When Ba6Sr4Mg2Ga2OsTa2W3O30 [Immm] is calculated with r2SCAN+U, the unit cell volume (100 atoms) is 1287 Å³ and the volume per atom is 12.87 Å³.

When TaPt5 [C2/m] is calculated with SOGGA, the unit cell volume (Z = 2) is 181.2 Å³.

When Ag2CdGeS4 [I-42m] is calculated with HSE06, the unit cell volume is 371.6 Å³ and the number of atoms in the cell is 16.

When GaGe [I-4m2] is calculated with PBEsol+SOC, the unit cell volume is 72.56 Å³, the number of formula units Z is 2 and the volume per atom is 18.14 Å³.

We ran PBEsol on rutile MgF2 [P42/mnm] and found that its unit cell volume (Z = 2) is 65.90 Å³.

When Ga4SbAs3 [P-43m] is calculated with PBEsol, the unit cell volume is 192.8 Å³ and the number of formula units Z is 1.

When Sr5Al3F19 [I4/m] is calculated with r2SCAN, the unit cell volume is 1412 Å³ and the number of formula units Z is 4.

When KMnI4 [R-3] is calculated with PBE, the unit cell volume (hexagonal axes) is 2312 Å³ and the number of formula units Z is 9.

We ran r2SCAN on TiCrMn2 [P4/mmm] and found that its unit cell volume (Z = 1) is 57.16 Å³.

When CaTe3 [P21/m] is calculated with optB86b-vdW, the unit cell volume (8 atoms) is 247.4 Å³.

When Li3WO3H3 [R3] is calculated with HSE06, the unit cell volume (hexagonal axes, 30 atoms) is 302.6 Å³.

We ran r2SCAN on L12 FePd3 [Pm-3m] and found that its unit cell volume (Z = 1) is 57.65 Å³.

We ran non-SCC DFTB (tight binding) on willemite-II Si3N4 [I-43d] and found that its unit cell volume (Z = 4) is 266.3 Å³.

We ran r2SCAN on rutile SnO2 [P42/mnm] and found that its unit cell volume is 72.54 Å³ and its number of formula units Z is 2.

We ran HSE06+D3 on WS2 (tungsten disulphide) [R3m] and found that its unit cell volume (hexagonal axes) is 150.6 Å³, its number of formula units Z is 3 and its volume per atom is 16.73 Å³.

When rock salt tin monotelluride is calculated with PBE, the unit cell volume is 265.4 Å³ and the number of atoms in the cell is 8.

When PbHg4S3Se2 [C2/m] is calculated with PET-OMAD-S (machine-learned potential), the unit cell volume (20 atoms) is 443.9 Å³.

We ran r2SCAN on Mg5InGa [Ima2] and found that its unit cell volume is 602.8 Å³ and its number of atoms in the cell is 28.

When chalcopyrite magnesium silicon arsenide [I-42d] is calculated with PW91, the unit cell volume is 385.1 Å³ and the number of formula units Z is 4.

When ordered LuNiGe0.5Si0.5 [P-6m2] is calculated with SG4, the unit cell volume is 98.19 Å³, the number of atoms in the cell is 6 and the volume per atom is 16.36 Å³.

We ran rev-vdW-DF2 on SbSBr (antimony sulfide bromide) [Pnma] and found that its unit cell volume is 318.7 Å³ and its number of formula units Z is 4.

When K2NiPdF6 [I4/m] is calculated with r2SCAN+U, the unit cell volume is 281.8 Å³, the number of formula units Z is 2 and the volume per atom is 14.09 Å³.

When Sr4SiGeO8 [F222] is calculated with PBEsol, the unit cell volume is 861.2 Å³, the number of formula units Z is 4 and the volume per atom is 15.38 Å³.

When YMn2Hg [R3m] is calculated with PBEsol (remark: doubtful), the unit cell volume (hexagonal axes, Z = 3) is 229.6 Å³.